{"formula": "Cs3Ag2HP4O14", "sg": "P-1", "xc": "r2SCAN", "mean Bader basin volume (Cs) [Å³]": 34.5, "mean Bader basin volume (Ag) [Å³]": 18.1, "mean Bader basin volume (H) [Å³]": 1.1, "mean Bader basin volume (P) [Å³]": 3.0, "mean Bader basin volume (O) [Å³]": 16.9}
{"formula": "BaZrO3", "sg": "Imma, orthorhombic", "xc": "r2SCAN", "mean Bader basin volume (Ba) [Å³]": 22.6, "mean Bader basin volume (Zr) [Å³]": 9.9, "mean Bader basin volume (O) [Å³]": 14.0}
{"formula": "Cs2LiMoF6", "sg": "Fm-3m", "xc": "r²SCAN+U", "mean Bader basin volume (Cs) [Å³]": 29.3, "mean Bader basin volume (Li) [Å³]": 3.8, "mean Bader basin volume (Mo) [Å³]": 12.3, "mean Bader basin volume (F) [Å³]": 14.5}
{"formula": "EuRh2Si2", "sg": "I4/mmm", "xc": "r2SCAN", "mean Bader basin volume (Eu) [Å³]": 17.7, "mean Bader basin volume (Rh) [Å³]": 19.1, "mean Bader basin volume (Si) [Å³]": 14.7}
{"formula": "Y3Au3Zn8", "sg": "C2/m, monoclinic", "xc": "r2SCAN", "mean Bader basin volume (Y) [Å³]": 15.8, "mean Bader basin volume (Au) [Å³]": 25.6, "mean Bader basin volume (Zn) [Å³]": 16.1}
{"formula": "La3CuSe6", "sg": "P21/m, monoclinic", "xc": "r²SCAN+rVV10", "mean Bader basin volume (La) [Å³]": 21.3, "mean Bader basin volume (Cu) [Å³]": 14.1, "mean Bader basin volume (Se) [Å³]": 30.0}
{"formula": "Ca2PbSnCl8", "sg": "P2/m, monoclinic", "xc": "r²SCAN+rVV10", "mean Bader basin volume (Ca) [Å³]": 13.4, "mean Bader basin volume (Pb) [Å³]": 24.0, "mean Bader basin volume (Sn) [Å³]": 22.2, "mean Bader basin volume (Cl) [Å³]": 34.1}
{"formula": "NiCu8Au2", "sg": "C2/m", "xc": "r2SCAN", "mean Bader basin volume (Ni) [Å³]": 11.8, "mean Bader basin volume (Cu) [Å³]": 11.3, "mean Bader basin volume (Au) [Å³]": 17.8}
{"formula": "GaAl3N4", "sg": "Cm, monoclinic", "xc": "r2SCAN", "mean Bader basin volume (Ga) [Å³]": 8.9, "mean Bader basin volume (Al) [Å³]": 3.8, "mean Bader basin volume (N) [Å³]": 16.2}
{"formula": "Zr2PdPt5", "sg": "Pbam, orthorhombic", "xc": "r2SCAN", "mean Bader basin volume (Zr) [Å³]": 11.6, "mean Bader basin volume (Pd) [Å³]": 15.8, "mean Bader basin volume (Pt) [Å³]": 18.1}
{"formula": "CaLa5Se6", "sg": "C2/m, monoclinic", "xc": "r²SCAN+rVV10", "mean Bader basin volume (Ca) [Å³]": 13.9, "mean Bader basin volume (La) [Å³]": 23.5, "mean Bader basin volume (Se) [Å³]": 33.5}
{"formula": "GdHTe", "sg": "P-6m2", "xc": "r2SCAN", "mean Bader basin volume (Gd) [Å³]": 17.1, "mean Bader basin volume (H) [Å³]": 8.5, "mean Bader basin volume (Te) [Å³]": 34.9}